Calculations on a Ca antisite on the Sc site in monoclinic CaAgScS<sub>3</sub> (space group No. 11) (Δμ at the growth limit of lowest defect ΔH<sub>f</sub>) with r2SCAN with HSE06 band edges yield a formation energy with the Fermi level at midgap of 0.03 eV. With r2SCAN with HSE06 band edges, we obtain for interstitial O in fergusonite YNbO4 (space group C2/c) (in the growth that favours it most) a formation energy with the Fermi level at midgap of 2.57 eV. With r2SCAN with HSE06 band edges, we obtain for a substitutional N impurity at the Sn site in antiperovskite Ca<sub>3</sub>SnO (Δμ at the growth limit of lowest defect ΔH<sub>f</sub>) a formation energy with the Fermi level at midgap of 3.17 eV. Calculations on a Fe interstitial in GaSb (Δμ at the growth limit of lowest defect ΔH<sub>f</sub>) with r2SCAN+rVV10 with HSE06 band edges (remark: further charges may be stable) yield a formation energy with the Fermi level at midgap of 2.34 eV. Calculations on a S antisite on the Cd site in cubic MgCd<sub>3</sub>S<sub>4</sub> (space group No. 215) (Δμ at the growth limit of lowest defect ΔH<sub>f</sub>) with r2SCAN+rVV10 with HSE06 band edges yield a formation energy with the Fermi level at midgap of 2.23 eV. Calculations on a H interstitial in orthorhombic BeGeN<sub>2</sub> (space group No. 33) (Δμ at the growth limit of lowest defect ΔH<sub>f</sub>) with r2SCAN with HSE06 band edges yield a formation energy with the Fermi level at midgap of 2.31 eV. With r2SCAN with HSE06 band edges, we obtain for a vacant H site in B1 KH (host decomposition products as atomic reservoirs) a formation energy with the Fermi level at midgap of 0.00 eV. With r2SCAN+rVV10 with HSE06 band edges, we obtain for Cd on Mg's site in MgHgCd2S4 (space group I-42m) (in the growth that favours it most) a formation energy with the Fermi level at midgap of -0.05 eV. With r2SCAN+rVV10 with HSE06 band edges, we obtain for a substitutional Tm impurity at the Hg site in monoclinic Mg<sub>2</sub>HgSe<sub>3</sub> (space group No. 9) (Δμ at the growth limit of lowest defect ΔH<sub>f</sub>) a formation energy with the Fermi level at midgap of 0.83 eV. With r2SCAN+rVV10 with HSE06 band edges, we obtain for a Cu-site vacancy in Cu2MgSiTe3S (space group No. 8) (defect formation energy minimized over growth conditions) a formation energy with the Fermi level at midgap of -0.16 eV. With r2SCAN with HSE06 band edges, we obtain for a substitutional Bi impurity at the Pb site in orthorhombic Pb<sub>3</sub>ZrTi<sub>2</sub>O<sub>9</sub> (space group No. 25) (Wyckoff 1a (0, 0, 0), at the chemical potential limit that most favors the defect) (remark: further charges may be stable) a formation energy with the Fermi level at midgap of -0.15 eV. With r2SCAN with HSE06 band edges, we obtain for a substitutional F impurity at the S site in monoclinic IrSiS (space group No. 14) (Δμ at the growth limit of lowest defect ΔH<sub>f</sub>) (remark: further charges may be stable) a formation energy with the Fermi level at midgap of 2.29 eV. Calculations on Co on Hg's site in cinnabar-type HgSe (space group P3221) (in the growth that favours it most) with r2SCAN+rVV10 with HSE06 band edges (remark: further charges may be stable) yield a formation energy with the Fermi level at midgap of 0.55 eV. Calculations on a substitutional O impurity at the As site in cubic In<sub>7</sub>AlAs<sub>8</sub> (space group No. 216) (lattice site 16e (0.88, 0.88, 0.88), growth environment where the defect forms most readily) with r2SCAN+rVV10 with HSE06 band edges (remark: further charges may be stable) yield a formation energy with the Fermi level at midgap of 3.26 eV. With r2SCAN with HSE06 band edges, we obtain for Mg on La's site in orthorhombic LaInO3 (space group Pnma) (in the growth that favours it most) a formation energy with the Fermi level at midgap of 1.24 eV. Calculations on the Te self-interstitial in hexagonal CdTe (Δμ at the growth limit of lowest defect ΔH<sub>f</sub>) with r2SCAN+rVV10 with HSE06 band edges yield a formation energy with the Fermi level at midgap of 1.63 eV. Calculations on Y vacancy in Ba2YAlSe5 (space group P-1) (in the growth that favours it most) with r2SCAN+rVV10 with HSE06 band edges yield a formation energy with the Fermi level at midgap of 1.67 eV. Calculations on a substitutional Be impurity at the B site in tetragonal CaB<sub>2</sub>C<sub>2</sub> (space group No. 140) (Δμ at the growth limit of lowest defect ΔH<sub>f</sub>) with r2SCAN with HSE06 band edges (remark: further charges may be stable) yield a formation energy with the Fermi level at midgap of 1.70 eV. With r2SCAN with HSE06 band edges, we obtain for Sr vacancy in Sr2Zn2O2SeS (space group P3m1) (site 1b at 1/3 2/3 0.49, in the growth that favours it most) a formation energy with the Fermi level at midgap of 2.94 eV. With r2SCAN with HSE06 band edges, we obtain for a substitutional N impurity at the S site in tetragonal Mg<sub>2</sub>CdZnS<sub>4</sub> (space group No. 121) (Δμ at the growth limit of lowest defect ΔH<sub>f</sub>) a formation energy with the Fermi level at midgap of 2.49 eV. With r2SCAN with HSE06 band edges, we obtain for a vacant Sr site in tetragonal Sr<sub>2</sub>ZnN<sub>2</sub> (space group No. 139) (Δμ at the growth limit of lowest defect ΔH<sub>f</sub>) a formation energy with the Fermi level at midgap of 4.11 eV. With r2SCAN+rVV10 with HSE06 band edges, we obtain for the P self-interstitial in black phosphorus (P) (Δμ at the growth limit of lowest defect ΔH<sub>f</sub>) (remark: further charges may be stable) a formation energy with the Fermi level at midgap of 2.06 eV. With r2SCAN with HSE06 band edges, we obtain for a vanadium antisite on the Ta site in tetragonal Ta<sub>9</sub>VO<sub>25</sub> (space group No. 82) (8g (0.12, 0.68, 1.0), in the defect's most favourable growth limit) a formation energy with the Fermi level at midgap of 0.87 eV. Calculations on a vacant Zn site in inverse spinel Zn<sub>2</sub>SnO<sub>4</sub> (space group No. 74) (Wyckoff position 4c at (0.25, 0.25, 0.25), growth conditions giving the defect its lowest formation energy) with r2SCAN with HSE06 band edges (remark: further charges may be stable) yield a formation energy with the Fermi level at midgap of 3.31 eV.